| Crystal | Space group | Case | Method | Average phonon broadening relative to mode frequency at 300 K from the BTE with a machine-learning force field [%] |
|---|---|---|---|---|
| K2LiAsO3 | Pbca | temperature: 300 | Boltzmann equation in PET-MAD, on a structure that the potential relaxed and DFT didn't | 16.20 |